Calculated properties

1. orthorhombic WGe2 (space group Pnma, no. 62), T = 300 K: r2SCAN (remark: metallic, and in good metals electrons carry most of the heat; the lattice part leaves out scattering by electrons, so may be too high) electronic thermal conductivity κ_e at 300 K estimated using the Wiedemann-Franz law 20 W m-1 K-1, lattice thermal conductivity along the a axis within a single 100 nm grain 8.4 W m-1 K-1, phonon thermal conductivity in the b direction inside one 100 nm grain 13 W m-1 K-1, single-grain lattice thermal conductivity κ_l (c axis, 100 nm grain) 10 W m-1 K-1
2. monoclinic Sr2Ir2Ge (space group C2/c, no. 15), 193Ir Mössbauer spectrum: r2SCAN Ir Mössbauer shift δ (w.r.t. Ir metal) 1.32 mm/s
3. monoclinic Th2Ni2Te (space group C2/m, no. 12): r2SCAN shortest Ni–Ni bond length 2.34 Å, shortest Th–Ni distance 2.73 Å, shortest Th–Te distance 3.30 Å
4. tetragonal NaFeI4 (space group I-4, no. 82): r²SCAN+U+rVV10 principal EFG component V_zz at the I site 31.6 ×10²¹ V/m², asymmetry parameter of the electric field gradient at I 0.19, absolute value of the nuclear quadrupole coupling constant of iodine 525 MHz, max. NQR freq. (I) 156 MHz